DFT results

Compound & Symmetry & Functional & Remark & Curie Weiss temperature [K] \\
\hline
ZnFeF$_{4}$ & #65 & r2SCAN+U & - & -1.3 \\
Ni$_{2}$PaRuO$_{8}$ & #65 & r2SCAN & - & -76 \\
Ra$_{2}$CrTaO$_{6}$ & #225 & r2SCAN+U & - & -91 \\
SrCuZn(PO$_{4}$)$_{2}$ & #2 & r2SCAN+U & - & 0.035 \\
SrLa3Zn4 & P4/mmm & r2SCAN & - & 34 \\
C$_{12}$H$_{8}$Cu$_{3}$N$_{14}$O$_{6}$ & #2 & r2SCAN+rVV10 & - & 58 \\
Rb$_{2}$Co$_{3}$S$_{4}$ & #72 & r2SCAN & - & -670 \\
Mn$_{5}$(HAsO$_{4}$)$_{2}$(AsO$_{4}$)$_{2}$·10H$_{2}$O & #2 & r2SCAN+U & - & -27 \\
Mn(BF$_{4}$)$_{2}$ (manganese(II) tetrafluoroborate) & #62 & r2SCAN+U & - & -1.4 \\
C$_{9}$H$_{11}$ClCu$_{2}$O$_{10}$ & #63 & r2SCAN+rVV10 & - & -10 \\
ordered Cs$_{0.5}$K$_{0.5}$CoBr$_{4}$ & #2 & r2SCAN+U+rVV10 & - & -41 \\
Sr$_{3}$MnSi$_{2}$O$_{8}$ & #164 & r2SCAN+U & - & -12 \\
Sc$_{2}$P & #62 & r2SCAN & - & 59 \\
NbCoNi$_{2}$ & #38 & r2SCAN & The state that began with all its spins parallel has lost its moments, and lies 14 meV per spin above this order in r2SCAN, which is far less than parallel spins do in the model. So its spins don't follow the model, and none of these values can be relied on & -219 \\
LaMnInSe$_{3}$ & #62 & r2SCAN & - & -295 \\
BaCoV$_{2}$O$_{8}$ & #147 & r2SCAN+U & - & 2.7 \\